formula  symmetry  functional  result
orthorhombic BaTiO3  -  LDA  unit cell volume 123.9 Å³; number of atoms in the cell 10; volume per atom 12.39 Å³
cubic TiAuAl  F-43m, #216  PET-MAD-S 1.6 (machine-learned potential)  unit cell volume (Z = 4) 224.3 Å³; volume per atom 18.69 Å³
trigonal In2Al4N5Sb  P3m1, #156  r2SCAN  unit cell volume (Z = 1) 172.6 Å³
rhombohedral ZrHfO4  R-3m, #166  LDA  unit cell volume (hexagonal axes) 189.7 Å³; number of formula units Z 3
tetragonal Sn2CdZnSe4  I-42m, #121  PBEsol  unit cell volume 487.7 Å³; number of formula units Z 2
triclinic YScGeSiO7  P1, #1  r2SCAN  unit cell volume (Z = 1) 138.8 Å³
tetragonal Ga4NPAs2  P-4m2, #115  GFN1-xTB (tight binding)  unit cell volume 163.1 Å³; number of atoms in the cell 8
orthorhombic MgCu2O3  Imm2, #44  SevenNet-0 (machine-learned potential)  unit cell volume (Z = 2) 141.7 Å³